Simulation summary

When Ca2Mg(CO3)3 (P31c) is calculated with r2SCAN meta-GGA, the average electron effective mass is 2.40 m_e. When CdAlSbTe (R3m, no. 160) is calculated with r2SCAN+rVV10, without spin-orbit coupling, over all directions, the average electron effective mass is 0.11 m_e. When Ca<sub>4</sub>Nb<sub>2</sub>O<sub>9</sub> (P2<sub>1</sub>/c, no. 14) is calculated with r2SCAN meta-GGA, the average electron effective mass is 1.80 m_e. When Rb<sub>3</sub>Pb<sub>2</sub>NiF<sub>9</sub> (P-3m1, no. 164) is calculated with r2SCAN+U, the average electron effective mass is 1.70 m_e. We ran TASK on Cd<sub>3</sub>HgSTe<sub>3</sub> (P3m1, no. 156) and found that its average electron effective mass is 0.11 m_e. When Cs2Rb3IO6 (C2/m) is calculated with r2SCAN meta-GGA, the average electron effective mass is 0.47 m_e. We ran EV93 on Mg2LiAlSe4 (magnesium lithium aluminum selenide) (I-42m, No. 121) and found that its average electron effective mass is 0.27 m_e. We ran r2SCAN meta-GGA on NaHg<sub>2</sub>GaS<sub>4</sub> (I-42m, no. 121) and found that its average electron effective mass is 0.15 m_e. We ran r2SCAN+rVV10 on MgTcCl6 (C2/m) and found that its average electron effective mass is 1.80 m_e. When RbKSrCr2O8 (R3m) (+1.5% biaxial strain in the (0001) plane) is calculated with r2SCAN+rVV10, the average electron effective mass is 2.94 m_e. When MgCdGeCl<sub>6</sub> (P4<sub>2</sub>nm, no. 102) is calculated with r2SCAN+rVV10, the average electron effective mass is 1.00 m_e. When YMoN<sub>2</sub> (P-1, no. 2) is calculated with r2SCAN, without spin-orbit coupling, over all directions, the average electron effective mass is 0.99 m_e. We ran DFT-LDA on MgCd3Se3S (R3m) and found that its average electron effective mass is 0.10 m_e. We ran r2SCAN meta-GGA on CaZrNb<sub>2</sub>O<sub>8</sub> (I-4m2, no. 119) and found that its average electron effective mass is 0.85 m_e. When Be<sub>2</sub>(BO<sub>3</sub>)(OH)·H<sub>2</sub>O (Cc, no. 9) is calculated with r2SCAN+rVV10, the average electron effective mass is 0.55 m_e. When C5BCl2MnO5 (Fdd2) (at 2 GPa) is calculated with r2SCAN+D3(BJ), the average electron effective mass is 2.02 m_e. When Hf<sub>2</sub>Zr<sub>2</sub>S<sub>7</sub>Se (P3m1, no. 156) (+2% uniaxial strain along [0001]) is calculated with mTASK, the average electron effective mass is 0.71 m_e. When CsSbPoO<sub>6</sub> (Imma, no. 74) is calculated with r2SCAN meta-GGA, the average electron effective mass is 0.33 m_e. We ran r2SCAN meta-GGA on ZnGeAsP (Cc) and found that its average electron effective mass is 0.23 m_e. When NaGaS<sub>2</sub> (I4/mcm, no. 140) is calculated with DFT (PBEsol), the average electron effective mass is 0.24 m_e. When AgCuHgGeS<sub>4</sub> (I-4, no. 82) is calculated with r2SCAN meta-GGA, the average electron effective mass is 0.10 m_e. When NaSnSbTe<sub>3</sub> (P3m1, no. 156) is calculated with r2SCAN+rVV10, the average electron effective mass is 0.21 m_e. When Ba<sub>2</sub>PrAlSe<sub>5</sub> (Cmc2<sub>1</sub>, no. 36) (carriers: both) is calculated with HSE06 with spin-orbit coupling where it matters (remark: without spin-orbit coupling), the average electron effective mass is 0.47 m_e. When GeNTe (Cm, no. 8) is calculated with r2SCAN+rVV10, the average electron effective mass is 0.39 m_e. When C12H10Cl2N6S2Zn (C2/c) is calculated with r2SCAN+rVV10, the average electron effective mass is 4.50 m_e. When YBiTe<sub>3</sub> (R3m, no. 160) is calculated with r2SCAN+rVV10, the average electron effective mass is 0.82 m_e. When C<sub>32</sub>H<sub>34</sub>N<sub>2</sub>O<sub>2</sub>S<sub>2</sub> (P-1, no. 2) is calculated with r2SCAN+rVV10, the average electron effective mass is 3.00 m_e. When Li<sub>3</sub>Cl<sub>2</sub>At (Imm2, no. 44) is calculated with r2SCAN+D3(BJ), the average electron effective mass is 0.40 m_e. When Ga<sub>2</sub>S<sub>3</sub> (I4<sub>1</sub>md, no. 109) (+2% uniaxial strain along [001], other dimensions held) is calculated with DFT (PBEsol), the average electron effective mass is 0.26 m_e. When PbTl<sub>2</sub>Se<sub>2</sub>O<sub>8</sub> (R-3m, no. 166) is calculated with MS0, the average electron effective mass is 0.60 m_e. When SrHfV<sub>2</sub>O<sub>8</sub> (P-3m1, no. 164) is calculated with DFT (PBEsol), the average electron effective mass is 1.18 m_e. When ScCuS<sub>2</sub> (R-3m, no. 166) is calculated with mBEEF, the average electron effective mass is 0.85 m_e.